DFT results

When Ti<sub>2</sub>Au<sub>5</sub>As<sub>2</sub> (space group #7) is calculated with r2SCAN+rVV10, the cell volume V is 1254 Å³ and the number of atoms in the cell is 72.
We ran PBEsol on rock-salt LaS and found that its conventional cell volume is 195.7 Å³ and its number of atoms in the cell is 8.
When BaSr<sub>2</sub>Mg<sub>2</sub>O<sub>5</sub> (space group #12) is calculated with r2SCAN, the cell volume V is 297.5 Å³ and the number of formula units Z is 2.
We ran PBEsol on ScSnTe (space group #129) and found that its unit-cell volume (6 atoms) is 145.2 Å³.
We ran GFN1-xTB (tight binding) on InGa<sub>5</sub>P<sub>3</sub>As<sub>3</sub> (space group #157) and found that its cell volume V (12 atoms) is 280.8 Å³.
When Ag2CO3 (space group P21/m) is calculated with PBEsol, the cell volume (12 atoms) is 147.7 Å³.
We ran r2SCAN on TaNbP<sub>2</sub> (space group #7) and found that its cell volume V is 126.8 Å³, its number of atoms in the cell is 8 and its volume per atom is 15.85 Å³.
When TlSbTe<sub>2</sub> (space group #166) is calculated with PBEsol, the unit cell volume (hexagonal axes) is 388.7 Å³ and the number of formula units Z is 3.
When As2O2Te (space group I4/mmm) is calculated with HISS, the conventional cell volume is 153.5 Å³ and the number of atoms in the cell is 10.
When WIr<sub>5</sub>Al<sub>4</sub> (space group #123) is calculated with MACE-MPA-0 (machine-learned potential), the cell volume V is 139.2 Å³, the number of atoms in the cell is 10 and the volume per atom is 13.92 Å³.
We ran SCAN+rVV10 on L12 Fe<sub>3</sub>Ge and found that its volume of the unit cell (Z = 1) is 48.02 Å³.
When GaO (space group #44) is calculated with PBEsol, the volume of the unit cell (Z = 4) is 122.7 Å³.